NaB15 (Imma, No. 74); r2SCAN0; cell volume V (Z = 4): 499.8 Å³; volume per atom: 7.810 Å³
Hf2ZrTiO8 (I-42m, No. 121); DFT (r2SCAN); volume of the conventional unit cell: 261.3 Å³; number of formula units Z: 2
TiHf2TaSi4 (Pmmm, No. 47); PET-OMAD-S (machine-learned potential); volume of the unit cell: 128.2 Å³; number of atoms in the cell: 8
ScAlSi2O7 (C2); MACE-MPA-0 (machine-learned potential); unit-cell volume (Z = 2): 236.7 Å³
Ga2Al2N3Sb (Pm, No. 6); MACE-MPA-0 (machine-learned potential); cell volume V: 119.6 Å³; number of formula units Z: 1
Au2CuSn4 (C2/m, No. 12); DFT (PBEsol); unit cell volume: 307.9 Å³; number of atoms in the cell: 14
Hf2Pt2GaBi (Pmm2, No. 25); PET-OMat-S (machine-learned potential); volume of the conventional unit cell: 128.2 Å³; number of atoms in the cell: 6
Ba7MnTa16O48 (P-31m, No. 162); r2SCANh; unit-cell volume (Z = 1): 1092 Å³
WC-type VN; optB88-vdW; volume of the unit cell (2 atoms): 17.33 Å³; volume per atom: 8.664 Å³
YNiAl4Ge2 (R-3m, No. 166); DFT (r2SCAN); cell volume V (hexagonal axes, 24 atoms): 442.6 Å³
TaBeB (P-6m2, No. 187); DFT (r2SCAN); unit cell volume: 29.61 Å³; number of atoms in the cell: 3
LiO2 (C2/m); optB86b-vdW; unit cell volume: 133.7 Å³; number of atoms in the cell: 12; volume per atom: 11.14 Å³
BaMnAsF (P4/nmm, No. 129); DFT (r2SCAN); unit-cell volume (8 atoms): 174.9 Å³; volume per atom: 21.86 Å³
MgFe2Al2HfV2O12 (P1, No. 1); r2SCAN+U; cell volume V: 201.4 Å³; number of atoms in the cell: 20
Hf2GeTiO8 (P-42m, No. 111); MACE-MPA-0 (machine-learned potential); unit cell volume (12 atoms): 125.9 Å³
LiBa3RuO6 (R-3c); DFT (r2SCAN); unit cell volume (hexagonal axes, Z = 6): 1024 Å³
Pt7Au (Fm-3m); DFT (PBEsol); unit cell volume (Z = 4): 488.1 Å³; volume per atom: 15.25 Å³
HfTiZr4Si4 (P4/m, No. 83); hybrid DFT (HSE06); volume of the conventional unit cell (10 atoms): 179.8 Å³; volume per atom: 17.98 Å³
ordered Pt2Ge0.5Si0.5 (P-6m2, No. 187); MACE-MPA-0 (machine-learned potential); unit cell volume (6 atoms): 91.78 Å³
cubic Sc2O3 (Ia-3, No. 206); r2SCAN, at 300 K with vibrations; unit cell volume (Z = 16): 961.6 Å³
HfC2 (P6/mmm); MACE-MPA-0 (machine-learned potential); cell volume: 27.68 Å³; number of formula units Z: 1
InTiGa2 (P4/mmm); DFT (r2SCAN); volume of the unit cell: 69.56 Å³; number of formula units Z: 1
MnHg3Se4 (P-42m, No. 111); HISS; cell volume V: 224.8 Å³; number of atoms in the cell: 8
ordered PtGe0.5Si0.5 (Pmc21, No. 26); DFT (PBEsol); unit cell volume (8 atoms): 124.4 Å³; volume per atom: 15.55 Å³